Computed values

At the anisotropic Eliashberg theory in r2SCAN level, Zr5TiN6 (P-3m1) shows an anisotropic Migdal–Eliashberg critical temperature T_c calculated with r²SCAN of 13.5 K.